Calculations on Cd3Sb3Tl2 in C2/m with r2SCAN+rVV10 yield a C11 of 61.8 GPa, a C12 of 32.1 GPa, a C13 of 30.9 GPa, a C22 of 67.5 GPa, a C23 of 36.5 GPa and a C33 of 60.9 GPa. With DFT (r2SCAN), we obtain for Zr2Zn2Ga in Cmmm a C11 of 206 GPa, a C12 of 68.9 GPa, a C13 of 86.7 GPa, a C22 of 205 GPa, a C23 of 78.0 GPa and a C33 of 162 GPa. With DFT (r2SCAN), we obtain for bismuth metaphosphate (BiP3O9) in P21/c a C46 of -3.8 GPa. With r2SCAN+U, we obtain for CrCu2GaO4 in P-3m1 a C11 of 250 GPa, a C12 of 86.7 GPa, a C13 of 121 GPa, a C33 of 505 GPa, a C44 of 32.3 GPa and a C14 of 3.3 GPa.